Simulation summary

Formula & Symmetry & System & Theory & Remark & Result \\
\hline
Ba3Pd3Zn & C2/m & - & r2SCAN & - & C44 15.9 GPa; C55 17.6 GPa; C66 18.1 GPa; C15 -3.2 GPa; C25 -0.4 GPa; C35 -2.8 GPa \\
CoAcSi & P213, no. 198 & - & r2SCAN & the crystal is unstable & energy released on reaction with solid Cu 0.25 eV per Cu atom \\
U2PaS6 & Immm, no. 71 & - & r2SCAN & - & ΔH_f -1.88 eV/atom \\
K3OCl(0 1 0) surface & Pnma, no. 62 & terminated by KCl over K, from the bulk band edges & HSE06 & - & surface ionization potential 3.20 eV \\
RuSrO4 & I41/a, no. 88 & - & r2SCAN & - & pressure coefficient of the highest-frequency mode 3.6 cm-1/GPa; Grüneisen constant of the highest-frequency vibration 0.31; min. Grüneisen γ (modes ≥ 50 cm-1) -5.5; bulk modulus (K) 73 GPa \\
Sc2CF2 & P-3m1, no. 164 & H_i defect, growth conditions most conducive to defect formation & r²SCAN+rVV10 with HSE06 band edges & further charges may be stable & formation energy with the Fermi level at midgap 0.94 eV \\
SrScP2O8 & C2/m, no. 12 & - & r2SCAN & - & J_s 0.070 T; spin polarization at the Fermi level -94 % \\
orthorhombic-I HfO2 & Pbca & neutral O vacancy, site 8c at 0.0 0.02 0.74, O-rich & r2SCAN & - & E_f (unrelaxed) 6.66 eV; net magnetic moment change Δμ 0.0 μ_B \\